Simulation summary

Cu3TiTe4 (P-43m), (100) surface / r2SCAN / work function 4.91 eV
yttrium iridium silver carbide (Y₂IrAgC) (P4/mmm), (110) face, 2 Y termination above IrAgC / r2SCAN / work function 3.38 eV
iron chromium sulfide (FeCr₂S₄) (C2/m), (100) face, a half-occupied layer of Fe termination above 2 S / r2SCAN / work function 3.91 eV
yttrium nickel germanide (YNiGe₃) (Cmmm), (001) face, a half-occupied layer of YGe termination above NiGe₂ / r2SCAN / work function 3.72 eV
Mg5Hg2Ga (I4/mcm), (001) surface / r2SCAN / work function 3.85 eV
Yb-Ni-Au compound YbNi₄Au (F4̄3m), (100) face, Au termination above 2 Ni / r2SCAN / work function 4.87 eV
Hf5Ge3 (P63/mcm), (11-22) surface / r2SCAN / work function 3.84 eV
hafnium cobalt silicide (HfCoSi) (Pnma), (100) face, 2 Hf termination above Co / r2SCAN / work function 3.61 eV
zirconium tin selenide (ZrSn₃Se₈), nanosheet / LDA (remark: doubtful) / work function 6.01 eV
Y-Pd-Al compound YPd₂Al (P6₃/mmc), (0001) face, Y termination above Pd / r2SCAN / work function 2.57 eV
yttrium palladium platinum silicide (YPdPtSi₂) (P4/nmm), (001) face, Y termination above Si / r2SCAN / work function 2.65 eV
Sr4MgZn (P4/mmm), (100) surface, ending in Sr2Mg over Sr2Zn / r2SCAN / work function 2.86 eV
nickel hafnium germanide (Ni₂HfGe₂) (P4/nmm), (100) face, 3.8 Å slab / r2SCAN+rVV10 / work function 4.55 eV
Dy-Ag-Pb compound DyAgPb (P6₃mc), (101̄0) face, a half-occupied layer of Dy termination above AgPb / r2SCAN / work function 2.74 eV
strontium calcium yttrium sulfide (SrCa₂YS₄) (P2/m), (101̄) face, CaYS₂ termination above SrCaS₂ / r2SCAN / work function 1.95 eV
Mn5Co (Cmmm), (110) surface, ending in Mn over Mn, Mn, Mn and Co / r2SCAN / work function 4.00 eV
magnesium tantalum nitride (MgTaN₂) (I4₁/amd), (001) face / r2SCAN / work function 2.63 eV
Zr-Ti-Zn compound Zr₅TiZn₄ (P4/mmm), (001) face, Zr termination above Ti / r2SCAN / work function 3.21 eV
Ca-Ag compound Ca₂Ag₅ (Ibam), (130) face / r2SCAN / work function 3.40 eV
Li2BaMg2Ge2 (R-3m), (0001) surface / r2SCAN+rVV10 / work function 1.65 eV
hafnium niobium carbide (HfNb₂C₂) (Immm), (001) face, a half-occupied layer of Hf termination above C / r2SCAN / work function 2.77 eV
Rh₂Lu Laves phase(311) slab, Lu termination above 3 Rh / r2SCAN / work function 3.88 eV
Ru-In compound RuIn₃ (P4₂/mnm), (111) face / r2SCAN / work function 4.06 eV
Nb2CS2 (R-3m), (0001) surface / r2SCAN+D4 / work function 5.76 eV